DFT results

According to PBEsol, hexagonal SrGa5 (P6/mmm) has a unit cell volume of 121.9 Å³ and a number of formula units Z of 1. According to LDA, tetragonal ferrous sulfide (P4/nmm) has a cell volume (Z = 2) of 60.53 Å³ and a volume per atom of 15.13 Å³. According to PET-MAD-S 1.6 (machine-learned potential), orthorhombic magnesium silicon nitride (Pna2_1) has a unit cell volume (Z = 4) of 169.8 Å³. According to r2SCAN, orthorhombic Pd6Au3H (Pmmn) has a volume of the unit cell (Z = 2) of 291.8 Å³. According to LDA, orthorhombic ScGa2AlN4 (Cmmm) has a unit cell volume of 149.5 Å³ and a number of atoms in the cell of 16. According to r²SCAN+U, cubic Rb2FeNpO6 (Fm-3m) has a unit-cell volume of 554.4 Å³, a number of atoms in the cell of 40 and a volume per atom of 13.86 Å³. According to PBEsol, tetragonal V6MoRu (P4/mmm) has a cell volume of 105.5 Å³ and a number of atoms in the cell of 8. At the r2SCAN level, triclinic TcAsP3 (P-1) shows a cell volume V of 168.1 Å³ and a number of formula units Z of 2. At the LDA level, triclinic Pb3(PF6)F5 (P1) shows a unit cell volume (Z = 1) of 201.9 Å³. According to r2SCAN, bixbyite Al2O3 (Ia-3) has a cell volume (80 atoms) of 700.1 Å³. According to r2SCAN, monoclinic Ba2CoGe (Cm) (remark: doubtful) has a unit cell volume (Z = 2) of 295.8 Å³. At the LDA level, VTaCSe2 (P3m1) shows a unit cell volume (5 atoms) of 76.83 Å³. At the r2SCAN level, orthorhombic Ca2Rh3Si5 (Ibam) shows a conventional cell volume of 657.2 Å³, a number of formula units Z of 4 and a volume per atom of 16.43 Å³. At the EAM (force field) level, rhombohedral CuAl5 (R-3c) shows a cell volume (hexagonal axes, 36 atoms) of 575.6 Å³. According to r²SCAN0, eitelite Na2Mg(CO3)2 has a volume of the unit cell (hexagonal axes, Z = 3) of 335.9 Å³. At the MACE-MPA-0 (machine-learned potential) level, LaCrO3 (Imma) shows a unit cell volume of 246.2 Å³, a number of atoms in the cell of 20 and a volume per atom of 12.31 Å³. At the r2SCAN level, monoclinic barium pernitride (C2/c) shows a unit cell volume (12 atoms) of 221.6 Å³. According to PET-OMAD-S (machine-learned potential), cubic ZrGa3 (Pm-3m) has a cell volume (4 atoms) of 66.61 Å³. According to r²SCAN+SOC, ScTa3 (P63/mmc) has a volume of the conventional unit cell (8 atoms) of 156.9 Å³. At the r2SCAN level, cubic CuIn5Se4S4 (F-43m) shows a cell volume V (Z = 4) of 1328 Å³. At the PBEsol level, Co3CuAl2 (P3m1) shows a volume of the unit cell of 69.97 Å³, a number of formula units Z of 1 and a volume per atom of 11.66 Å³. At the r2SCAN level, monoclinic Rb2BeO2 (P2_1/c) shows a volume of the unit cell (Z = 4) of 364.2 Å³. At the r²SCAN+rVV10 level, orthorhombic Ni3PdSb3 (Pmn2_1) shows a unit-cell volume of 471.8 Å³ and a number of atoms in the cell of 28. At the r2SCAN level, RbLiMgSe2 (I-4m2) shows a volume of the conventional unit cell (10 atoms) of 262.7 Å³. According to PBE, orthorhombic HfZrTaNb2N5 (Imm2) has a unit cell volume of 224.7 Å³, a number of formula units Z of 2 and a volume per atom of 11.23 Å³. At the SevenNet-0 (machine-learned potential) level, hexagonal ZnMoN2 (P6_3/mmc) shows a unit cell volume (8 atoms) of 77.48 Å³ and a volume per atom of 9.685 Å³. At the PBE+D3(BJ) level, tetragonal CuScF2Cl2 (P4mm) (remark: doubtful) shows a unit cell volume of 99.43 Å³ and a number of atoms in the cell of 6. At the SevenNet-0 (machine-learned potential) level, rock-salt lithium chloride shows a volume of the unit cell of 135.6 Å³ and a number of atoms in the cell of 8. According to r²SCAN+U, triclinic Li2NiAlO4 (P-1) has a cell volume V of 65.52 Å³ and a number of atoms in the cell of 8. According to PBEsol, tetragonal KLiSe (P4/nmm) has a cell volume (Z = 2) of 142.8 Å³. At the Stillinger-Weber (force field) level, trigonal Zn3SSeTe (P3m1) shows a volume of the conventional unit cell of 143.4 Å³ and a number of formula units Z of 1. At the r²SCAN+rVV10 level, tetragonal Cs3PbCl7 (P4/mbm) shows a cell volume V (22 atoms) of 746.9 Å³ and a volume per atom of 33.95 Å³.